Computed values

Compound  Space group  Case  Theory  Remark  b-axis lattice thermal conductivity κ_lat at 300 K with mass substitution on one element (HSE06, phonon BTE) [W/m-K]  κ_lat,c (300 K, BTE, HSE06, mass substitution on one element) [W/m-K]
Er4Si3  I-43d  temperature: 300, mass of: Si, mass: 87.5  Boltzmann equation in the hybrid HSE06, with Si's mass set to 87.5  without scattering by electrons; metallic, and in good metals electrons carry most of the heat; the lattice part leaves out scattering by electrons, so may be too high  3.34  3.34